DFT results

Formula  Symmetry  Theory  Result  experiment
Mg(BF4)2  C2/m  HSE06 hybrid DFT  theoretical minimum direct band gap 10.78 eV; theoretical Eg^SOC 10.78 eV  -
tetragonal TeO2(110) covered by cubic Mg2Ge(111)  -  r2SCAN+rVV10  work of separation 1.47 J m⁻²; shortest distance across the interface 1.91 angstrom; interfacial dipole shift -0.22 eV  -
Mg3CrTa3N8  R-3m  r2SCAN meta-GGA  VB1–VB2 splitting in the spin channel of the VBM 0.19 eV  -
CdIn2Se4  I-42m  r2SCAN+SOC  ΔSO 0.36 eV; valence-band spin-splitting energy 0.00 meV; conduction-band spin splitting Δc 0.00 meV  -
CaMg3SiN4  I41/a  HSE06 hybrid DFT  theoretical energy band gap 3.70 eV  -
ZnVO3  Pnma  r2SCAN+U shifted to the HSE06 gap  theoretical absorption onset energy minus bandgap 0.29 eV; optical absorption edge at 10 μm⁻¹ (direct transitions only) 2.93 eV; α at 589 nm (direct transitions only) 0.00 per μm; ideal solar cell efficiency for a 0.5 μm thick absorber with direct absorption only 14.1 %  -
I41/amd Sn(100) on P-6m2 WN(0001), fit 2  -  r2SCAN+rVV10  work of separation 3.20 J m⁻²; shortest distance across the interface 2.75 angstrom; contact potential difference -0.991 eV  -
Ta3W(PO4)6  R3  r2SCAN+U  Js 0.072 T  -
Li2MgHfS4  C2/m  HSE06 hybrid DFT  theoretical minimum direct band gap 2.36 eV  -
2H-ScCuO2  P63/mmc  MN12-SX  theoretical largest energy gap near the Fermi level 3.720 eV; theoretical HOMO-LUMO energy gap ΔEHL 3.720 eV  ScCuO2 (phase not stated): optical gap 3.3 eV
Ba2ScInS5  Cmc21  r2SCAN+rVV10 shifted to the HSE06 gap  RI at 589 nm (along a) 2.52; n (E ∥ b, λ = 589 nm) 2.47; refractive index for 589 nm light polarised parallel to the c-axis 2.48  -
BaLa2Au2ZnSb4  I-42d  r2SCAN+rVV10  enthalpy of formation -0.94 eV/atom  -